Simulation summary

crystal; space group; method; result
C₆K₂Te₅Y₄; P3̄m1; r2SCAN+rVV10; volume of the unit cell (17 atoms) 389.6 Å³
bismuth sulfoiodide; P3m1; r2SCAN+D3(BJ); "volume of the unit cell 98.45 Å³; number of atoms in the cell 3"
N₄W₃Zr₃; C2; MACE-MPA-0 (machine-learned potential); unit cell volume (Z = 2) 257.1 Å³
CuPd2In3; P-3m1; r²SCAN; "volume of the unit cell (6 atoms) 103.1 Å³; volume per atom 17.18 Å³"
D022 Ni₃Ta; -; r²SCAN; conventional cell volume (Z = 2) 96.08 Å³
CoInLa₄Te; Cmcm; r²SCAN; "cell volume 887.0 Å³; number of formula units Z 4"
InAl2N3; Cmc21; LDA; unit cell volume (Z = 4) 278.4 Å³
NiIrCo2; F222; r2SCAN+rVV10; "conventional cell volume 187.4 Å³; number of formula units Z 4"
AlBa₂S₅Y; Cmc2₁; r2SCAN+rVV10; "unit cell volume 934.9 Å³; number of atoms in the cell 36; volume per atom 25.97 Å³"
Sr4YBi2AlO12; R-3; r2SCAN+rVV10; "cell volume (hexagonal axes) 820.8 Å³; number of formula units Z 3"
AgBiNi₃Sb₂; Cm; GGA-PBEsol; conventional cell volume (Z = 2) 248.0 Å³
anti-CdI2-type Ti2O; P-3m1; HSE; "cell volume V 35.73 Å³; number of formula units Z 1; volume per atom 11.91 Å³"
Pb₄S₂SeTe; P4mm; MS-PBEl; "cell volume V 241.0 Å³; number of formula units Z 1"
InLu₃Pt₃Sn₂; Amm2; GGA-PBE; conventional cell volume (18 atoms) 382.6 Å³
ramsdellite titanium dioxide; Pnma; rigid-ion Morse (force field); "unit cell volume 136.4 Å³; number of atoms in the cell 12"
C₁₄H₃₀N₂O₁₄; P1̄; r2SCAN+rVV10; unit-cell volume (Z = 1) 469.8 Å³
Bi₂Ge₂S₅; Cm; r²SCAN; "unit cell volume (18 atoms) 457.6 Å³; volume per atom 25.42 Å³"
Cu₃Fe₅Gd₂Li₂; Pmmm; PBE+U; "cell volume (Z = 1) 181.3 Å³; volume per atom 15.11 Å³"
Ge₃SiTa₄Ti₄; Amm2; rev-vdW-DF2; "conventional cell volume 408.7 Å³; number of atoms in the cell 24; volume per atom 17.03 Å³"
β-lithium nitride; -; PET-MAD-S 1.6+D3(BJ) (machine-learned potential); "volume of the unit cell 64.43 Å³; number of atoms in the cell 8"
antimony sulfide; R3̄m; PET-MAD-S 1.6+D3(BJ) (machine-learned potential); "cell volume (hexagonal axes) 360.4 Å³; number of formula units Z 3"
NiPdPt₂Si₄; Pm; SevenNet-l3i5 (machine-learned potential); "unit cell volume 116.1 Å³; number of formula units Z 1"
cobalt metaphosphate; C2/c; r2SCAN+U; "unit-cell volume (72 atoms) 858.2 Å³; volume per atom 11.92 Å³"
CNH₆F; R3m; rev-vdW-DF2; cell volume V (hexagonal axes, 27 atoms) 224.9 Å³